C$_{26}$H$_{38}$N$_2$ (P$\bar{1}$) / r²SCAN+rVV10 shifted to the HSE06 gap / refractive index at long wavelengths 1.68 / electronic permittivity 2.83 / refractive index at 589 nm 1.71 / birefringence at long wavelengths 0.193 / birefringence at 589 nm 0.216 / Abbe number 35
TlAuTc2O8 (C2/m) / r²SCAN+rVV10 shifted to the HSE06 gap / refractive index at long wavelengths 2.51 / electronic permittivity 6.31 / refractive index at 589 nm 3.53 / birefringence at long wavelengths 0.405 / birefringence at 589 nm 2.351 / onset of direct absorption at 1 per μm 1.65 eV